First-principles data

| crystal | symmetry | method | cell volume V [Å³] | number of atoms in the cell |
|---|---|---|---|---|
| TlNiSb2 | P-4m2 | DFT-PBEsol | 113.9 | 4 |